At the r2SCAN level, ScNbNi2Sn2 in No. 160 shows a Sn 5s orbital occupancy per atom of 1.4, a centroid of the occupied Sn 5s PDOS (E_VBM = 0) of -7.78 eV, a Sn 5p orbital occupancy per atom of 3.1 and a centroid of the occupied Sn 5p PDOS (E_VBM = 0) of -2.65 eV. At the r2SCAN level, Ag2Au5Ge2 in P-1 shows a Ge 4p orbital occupancy per atom of 3.0 and a normalized first moment of the occupied Ge 4p projected density of states about E_F of -4.05 eV. According to r2SCAN+U, FeSbO4 in No. 65 has an O 2p orbital occupancy per atom of 5.1 and a centroid of the occupied O 2p PDOS (E_VBM = 0) of -2.77 eV. According to r2SCAN, Zr5Al4 in No. 193 has a Zr 4d orbital occupancy per atom of 3.2, a normalized first moment of the occupied Zr 4d projected density of states about E_F of -1.56 eV, an Al 3p orbital occupancy per atom of 2.2 and a normalized first moment of the occupied Al 3p projected density of states about E_F of -2.26 eV. According to r2SCAN, Y2ScZnO in P4/mmm has an Y 4d orbital occupancy per atom of 2.3, a normalized first moment of the occupied Y 4d projected density of states about E_F of -1.79 eV, a Sc 3d orbital occupancy per atom of 1.8, a normalized first moment of the occupied Sc 3d projected density of states about E_F of -1.60 eV, a Zn 3d orbital occupancy per atom of 9.9 and a normalized first moment of the occupied Zn 3d projected density of states about E_F of -6.76 eV. According to r2SCAN, RbLuCuS3 in No. 63 has a Rb 4p orbital occupancy per atom of 6.0, a normalized first moment of the occupied Rb 4p projected density of states about E_F of -10.47 eV, a Lu 5d orbital occupancy per atom of 2.0, a Lu 4f orbital occupancy per atom of 14, a normalized first moment of the occupied Lu 4f projected density of states about E_F of -3.88 eV and a Cu 3d orbital occupancy per atom of 9.5. According to r2SCAN+rVV10, C18H8S6 in No. 14 has a C 2p orbital occupancy per atom of 3.0, a H 1s orbital occupancy per atom of 0.7, a centroid of the occupied H 1s PDOS (E_VBM = 0) of -7.14 eV, a S 3p orbital occupancy per atom of 3.9 and a centroid of the occupied S 3p PDOS (E_VBM = 0) of -4.58 eV. According to r2SCAN, LaCu2Sn in No. 59 has a Sn 5s orbital occupancy per atom of 1.4, a normalized first moment of the occupied Sn 5s projected density of states about E_F of -7.98 eV, a Sn 5p orbital occupancy per atom of 3.2 and a normalized first moment of the occupied Sn 5p projected density of states about E_F of -2.88 eV. At the r2SCAN level, Sc5Mg2Pd2Ga in P4/mbm shows a Sc 3d orbital occupancy per atom of 1.9, a normalized first moment of the occupied Sc 3d projected density of states about E_F of -1.62 eV, a Pd 4d orbital occupancy per atom of 9.3, a normalized first moment of the occupied Pd 4d projected density of states about E_F of -3.99 eV, a Ga 4s orbital occupancy per atom of 1.3 and a normalized first moment of the occupied Ga 4s projected density of states about E_F of -6.42 eV. According to r2SCAN, NH4BePO4 in No. 33 has an O 2p orbital occupancy per atom of 5.1 and a centroid of the occupied O 2p PDOS (E_VBM = 0) of -2.73 eV. At the r2SCAN+rVV10 level, Tl3Ce2NpS6 in No. 12 shows a Tl 6s orbital occupancy per atom of 1.9, a centroid of the occupied Tl 6s PDOS (E_VBM = 0) of -5.36 eV, a Tl 6p orbital occupancy per atom of 0.9, a Ce 5d orbital occupancy per atom of 1.7, a Ce 4f orbital occupancy per atom of 1.2 and a centroid of the occupied Ce 4f PDOS (E_VBM = 0) of -0.30 eV. At the r2SCAN level, benitoite-type KCaP3O9 shows a K 3p orbital occupancy per atom of 6.0, a centroid of the occupied K 3p PDOS (E_VBM = 0) of -10.77 eV, a P 3p orbital occupancy per atom of 1.1, a centroid of the occupied P 3p PDOS (E_VBM = 0) of -5.65 eV, an O 2p orbital occupancy per atom of 5.1 and a centroid of the occupied O 2p PDOS (E_VBM = 0) of -2.82 eV.